DFT results

With r2SCAN+rVV10, we obtain for NaAlSiSe4 (space group I222) (remark: without LO-TO splitting) a highest phonon wavenumber at q = 0 (without LO–TO splitting) of 465 cm⁻¹.
Calculations on BaYCuSe3 (space group Cmcm) with HSE06 yield a calculated smallest direct gap of 2.10 eV.
Calculations on K3AuO (space group Pm-3m) with PBE (remark: doubtful) yield a hole effective mass mh* harmonically averaged over directions of 2.261 m₀.
Calculations on RbNa2VO4 (space group I-42m) with r2SCAN yield a ρ_calc of 3.27 g/cm^3, an energy above the lowest-energy combination of other phases of 8 meV/atom and an atomisation energy per atom of 4.72 eV per atom.
With r2SCAN, we obtain for K2W3Mo3Se6 (space group Pm) a volume of 23.6 Å³/atom.
With PBEsol, we obtain for ZrO2 (space group P4_2/nmc) ((001) biaxial strain, ε = +3%) a strain energy of 32.72 meV/atom and an average of the two in-plane principal stresses (tension taken as positive) of 15.43 GPa.
Calculations on SrCaSn (space group Pnma) (temperature: 600, doping: 18) with r2SCAN yield a Fermi surface complexity factor at an electron concentration of 10¹⁸ cm⁻³ and 600 K of 1.8, a ratio of the maximum n-type power factor along the best axis to the worst-axis power factor at the same carrier concentration and 600 K of 1.7, a hole complexity factor at p = 10¹⁸ cm⁻³ and T = 600 K of 1.2, a peak σS² along the most favourable axis relative to σS² along the least favourable axis at equal p-type doping (600 K) of 9.2 and a two-signed Seebeck coefficient at 600 K of 0 μV/K.
With PBEsol+DMFT at 600 K with a fixed double counting, we obtain for LaNi2AsN (space group Cmcm) a percentage of magnetic-ion-derived states at the poorer edge of the DMFT gap Eg, reported as 0 if Eg is zero or set by a wide band of 0.0 %.